Calculated properties

At the r2SCAN+rVV10 level, GeS2 (germanium disulfide) [P21/c] shows a centre-to-centre layer separation in the crystal of 5.72 Å and a min. interlayer contact length of 3.46 Å.